Simulation summary

r2SCAN predicts that AgIr2La5 (space group I4/mcm) has a (ρλ)_max (worst transport axis) of 25.5 ×10⁻¹⁶ Ω m² and a spin polarization of the current of -2 %.

r2SCAN predicts that N6Sr5Ti2 (space group P-1) has a bulk modulus B_0 of 80 GPa.

r2SCAN predicts that CoGeTa4 (space group P4/mcc) has a bulk modulus B_0 of 222 GPa.

DD-RSH-CAM predicts that Mo_i in CN4Si2 (space group Aea2) has an E(+1/0) - E_VBM of 3.38 eV, an E_CBM - E(+1/0) of 4.09 eV, an E(0/−1) - E_VBM of 4.50 eV and an E_CBM - E(0/−1) of 2.97 eV.

r2SCAN gives barium orthoborate (space group R-3c) (remark: without LO-TO splitting) a maximum zone-center phonon frequency (no LO-TO splitting) of 1208 1/cm.

PBEsol gives red bronze KMo3O9 (space group C2/m) a ΔH_f of -2.05 eV/atom.

r²SCAN+rVV10 gives the WO3 (−101) (monoclinic tungsten trioxide type)–Co (0001) interface (remark: this method failed a lab check: a work of adhesion's change between two substrates) a separation work of 0.98 J/m2, a metal–substrate work of adhesion W_a (not exceeding 2σ_metal) of 0.98 J/m2 and a Young's contact angle of 128 °.

HSE06 predicts that Cl6LiPdRb (space group P312) has a calculated minimum direct band gap of 2.84 eV and a calculated band gap including spin-orbit coupling of 2.79 eV.